cubic Hf₃MnO [Pm3̄m] by PBEsol+DMFT => maximum long-time d-shell magnetic moment in the paramagnetic phase 3.321 Bohr magnetons, highest instantaneous on-site magnetic moment of the d electrons 3.543 Bohr magnetons
tetragonal Cu₂HgSiS₄ [I4̄2m] by LDA => cell volume per atom 18.3 A^3/atom
ilmenite-type TiSnO₃ [R3̄], Sb incorporated on the Sn sublattice (Sb_{Sn}), Δμ at the growth limit of lowest defect ΔHf by r2SCAN+rVV10 with HSE06 band edges (remark: further charges may be stable) => formation energy at the VBM for charge state 0 1.45 eV
tetragonal Cs₂KMg₂I₇ [I4/mmm] by r2SCAN+rVV10 => electric field gradient Vzz at Cs -1.01 ×10²¹ V/m², EFG asymmetry (Cs) 0.00, magnitude of CQ(Cs) 0.084 MHz, highest Cs NQR frequency 0.018 MHz, electric field gradient Vzz at K 0.109 ×10²¹ V/m², EFG asymmetry (K) 0.00
tetragonal ZrIn₂ (001) surface [I4₁/amd], In termination above Zr by r2SCAN => Δz of surface In (positive away from the slab center) 0.13 Å
tetragonal ordered Fe₃Si₀.₅Ge₀.₅ [P4̄m2], periodic 2/2 multilayer by PET-OMat-S (machine-learned potential) => enthalpy of formation -0.18 eV atom⁻¹
barytocalcite BaCa(CO₃)₂, antisite Ca on the Ba sublattice (Ca_{Ba}) by r2SCAN with HSE06 band edges => no-phonon line energy for hole trapping by the defect in charge state -2 5.40 eV, lattice reorganization energy λ (h⁺ capture, initial q = -2) 3.09 eV, average phonon energy ⟨ħω⟩ for hole trapping at a defect of charge -2 56 meV, S (Huang–Rhys, lower bound) for h⁺ capture at q = -2 55.6, classical barrier for nonradiative hole capture in charge state -2 0.43 eV, vertical emission energy for radiative hole capture by the -2 state 2.31 eV
monoclinic RbCoTiSe₃ [P2₁/m] by r2SCAN => electron effective mass m* 1.20 mₑ
orthorhombic BaZnO₂ [Pnma] by r2SCAN => one-dimensional rms displacement of Ba atoms at 298 K 0.093 Å, one-dimensional rms displacement of Zn atoms at 298 K 0.096 Å, one-dimensional rms displacement of O atoms at 298 K 0.096 Å
monoclinic Y₅Al₄ [C2/m] by r2SCAN => orbital-resolved DOS at EF for Y 4d (eV⁻¹ per Y atom) 0.65, orbital-resolved DOS at EF for Al 3p (eV⁻¹ per Al atom) 0.25
orthorhombic YAsSe [Pnma], holes by HSE06 + spin-orbit coupling => absolute Seebeck coefficient S(T = 300 K) at doping level N = 1e+18 cm⁻³ 48 μV/K, absolute Seebeck coefficient S(T = 300 K) at doping level N = 1e+19 cm⁻³ 150 μV/K, absolute Seebeck coefficient S(T = 300 K) at doping level N = 1e+20 cm⁻³ 27 μV/K
tetragonal CaCuBi [P4/nmm] by HSEsol => mean density of states in a window of roughly ±0.4 eV centred on EF 0.076 states/eV per atom
tetragonal ordered Mg₀.₈Cd₀.₂S [I4̄m2] by GW (G0W0 from r2SCAN) => calculated smallest direct gap 4.44 eV, quasiparticle renormalization factor Z at the VBM 0.78, CBM quasiparticle weight Z 0.82, calculated Eg^SOC 4.42 eV, calculated minimum direct band gap with spin-orbit coupling 4.42 eV
orthorhombic Ba₃SiS₅ [Pnma], T/K = 300 by r2SCAN+rVV10 => cubic anharmonicity of the forces at classical thermal amplitudes as a percentage of the harmonic term 18, four-phonon share of heat-carrying phonon scattering in per cent 7, percent of lattice heat conduction due to interband phonon tunneling 15
triclinic CdInAlSe₃Te [P1], uniaxially strained by +3.6% along [100] by r2SCAN => unit cell dimension a 6.099 Å, cell length b 5.892 Å, cell length c 7.070 Å, calculated density 4.959 g/cc, mean nearest-neighbour distance 2.510 Å, shortest bond length from Al to its first coordination sphere 2.409 Å
cubic NbCoRuZn [F4̄3m] by r2SCAN => plasma energy ħω_p 2.62 eV, Fermi velocity vF (rms) 4.29 ×10⁵ m/s, ρ·λ 31.9 ×10⁻¹⁶ Ω m²